Simulation summary

We ran r2SCAN meta-GGA on Na2HoBiS4 (P2/m) (remark: 4f levels left out) and found that its energy above hull (E_hull) is 2 meV/atom, its density is 4.92 g/cm^3 and its ΔH_f (incl. SOC) is -1.473 eV/atom.